First-principles data

CdTe (cadmium(II) telluride), defect pair of the Cd vacancy and the Cd vacancy by DFT-r2SCAN (remark: v_Cd–v_Cd(0) can rearrange into a lower defect; the host may rearrange around v_Cd–v_Cd(0); v_Cd–v_Cd can rearrange into a lower defect) => binding energy Eb (> 0 is attractive) for (V_Cd-V_Cd)[0] from V_Cd[0] + V_Cd[0] 1.05 eV
ordered Hf0.5Zr0.5O2 in Pc, defect pair of a Ga dopant on a Hf site and a Ta dopant on a Hf site, atomically ordered alloy by DFT-HSE06 (remark: the host may rearrange around Ga_Hf–Ta_Hf(+2); the host may rearrange around Ga_Hf(+1)) => binding energy Eb (> 0 is attractive) for Fermi level at the host's own trapped hole's level 0.07 eV
monoclinic ZrO2 in P21/c, Si on Zr's site next to Sr on Zr's site by PBE0 (remark: a level of Si_Zr–Sr_Zr may be missing) => binding energy Eb (> 0 is attractive) for (Si_Zr-Sr_Zr)[2-] from Si_Zr[0] + Sr_Zr[2-] 0.88 eV
GaN (gallium(III) nitride), defect pair of the Ga vacancy and interstitial H by DFT-HSE06 => binding energy Eb (> 0 is attractive) for EF at the VBM 1.90 eV, binding energy Eb (> 0 is attractive) for EF at midgap 3.67 eV, binding energy Eb (> 0 is attractive) for EF at the CBM 3.65 eV, binding energy Eb (> 0 is attractive) for neutral defects 5.15 eV
InGaZnO4 in P2/m, Hf on In's site next to Sn on In's site, an ordered alloy by DFT-r2SCAN => binding energy Eb (> 0 is attractive) for (Hf_In-Sn_In)[2+] from Hf_In[+] + Sn_In[+] -0.28 eV
beta-Si3N4 in P63/m, Mg on Si's site next to O on N's site by PBE0 => binding energy Eb (> 0 is attractive) for (Mg_Si-O_N)[+] from Mg_Si[0] + O_N[+] 1.23 eV, binding energy Eb (> 0 is attractive) for (Mg_Si-O_N)[0] from Mg_Si[-] + O_N[+] 1.75 eV, binding energy Eb (> 0 is attractive) for (Mg_Si-O_N)[-] from Mg_Si[2-] + O_N[+] 2.61 eV
Si (elemental silicon), defect pair of a Bi substitutional and a single vacancy by DFT-HSE06 (remark: the host may rearrange around v_Si(-2)) => binding energy Eb (> 0 is attractive) for EF at the CBM 2.10 eV
GaP (gallium(III) phosphide), defect pair of a Cd dopant on a Ga site and interstitial H by DFT-r2SCAN => binding energy Eb (> 0 is attractive) for (Cd_Ga-H_i)[0] from Cd_Ga[-] + H_i[+] 0.87 eV, binding energy Eb (> 0 is attractive) for (Cd_Ga-H_i)[2-] from Cd_Ga[-] + H_i[-] -0.40 eV
4H-carborundum, defect pair of a Cl dopant on a C site and interstitial H by DFT-HSE06 => binding energy Eb (> 0 is attractive) for (Cl_C-H_i)[2+] from Cl_C[3+] + H_i[-] 2.42 eV, binding energy Eb (> 0 is attractive) for (Cl_C-H_i)[+] from Cl_C[2+] + H_i[-] 1.99 eV, binding energy Eb (> 0 is attractive) for (Cl_C-H_i)[0] from Cl_C[+] + H_i[-] 1.56 eV, binding energy Eb (> 0 is attractive) for (Cl_C-H_i)[-] from Cl_C[0] + H_i[-] 1.06 eV
zinc-blende SiGe in F-43m, As on Si's site next to a vacancy of Ge, an ordered alloy by DFT-HSE06 (remark: As_Si–v_Ge(0) can rearrange into a lower defect; v_Ge(-1) can rearrange into a lower defect) => binding energy Eb (> 0 is attractive) for (As_Si-V_Ge)[0] from As_Si[+] + V_Ge[-] 1.29 eV
HfSiO4 in I41/amd, Si on Hf's site next to Ti on Hf's site by PBE0 => binding energy Eb (> 0 is attractive) for (Si_Hf-Ti_Hf)[+] from Si_Hf[+] + Ti_Hf[0] 0.37 eV, binding energy Eb (> 0 is attractive) for (Si_Hf-Ti_Hf)[0] from Si_Hf[0] + Ti_Hf[0] 0.29 eV, binding energy Eb (> 0 is attractive) for (Si_Hf-Ti_Hf)[-] from Si_Hf[0] + Ti_Hf[-] 0.44 eV, binding energy Eb (> 0 is attractive) for (Si_Hf-Ti_Hf)[2-] from Si_Hf[-] + Ti_Hf[-] 0.16 eV, binding energy Eb (> 0 is attractive) for (Si_Hf-Ti_Hf)[3-] from Si_Hf[2-] + Ti_Hf[-] -0.30 eV
AlN (aluminium nitride), defect pair of an O dopant on a N site and a N self-interstitial by PBE0 (remark: O_N–N_i(-2) has rearranged away from the named sites) => binding energy Eb (> 0 is attractive) for (O_N-N_i)[2-] from O_N[+] + N_i[3-] 4.63 eV
monoclinic hafnium dioxide, defect pair of a Sn dopant on a Hf site and an Y dopant on a Hf site by DFT-HSE06 => binding energy Eb (> 0 is attractive) for EF at midgap 0.09 eV, binding energy Eb (> 0 is attractive) for EF at the CBM -0.36 eV, binding energy Eb (> 0 is attractive) for neutral defects 0.25 eV
InP (indium(III) phosphide), defect pair of a Mg dopant on an In site and a N dopant on a P site by DFT-r2SCAN => binding energy Eb (> 0 is attractive) for (Mg_In-N_P)[-] from Mg_In[-] + N_P[0] 0.37 eV
MgO (magnesia), defect pair of an Al dopant on a Mg site and a Na dopant on a Mg site by DFT-HSE06 => binding energy Eb (> 0 is attractive) for EF at the VBM 0.13 eV, binding energy Eb (> 0 is attractive) for EF at midgap 0.41 eV, binding energy Eb (> 0 is attractive) for EF at the CBM 0.41 eV, binding energy Eb (> 0 is attractive) for neutral defects 6.67 eV
quartz (silicon dioxide) in P3221, defect pair of an Al dopant on a Si site and interstitial F by DFT-HSE06 (remark: Al_Si–F_i(0) can rearrange into a lower defect; Al_Si–F_i can rearrange into a lower defect; F_i can rearrange into a lower defect) => binding energy Eb (> 0 is attractive) for (Al_Si-F_i)[0] from Al_Si[0] + F_i[0] 1.54 eV